| formula | symmetry | theory | DOS(E_F) (with SOC) [per eV per atom] | atomisation energy per atom including spin-orbit effects [eV/atom] |
|---|---|---|---|---|
| CaFeHf2N4 | Cmcm | DFT (r2SCAN) | 0.22 | 6.15 |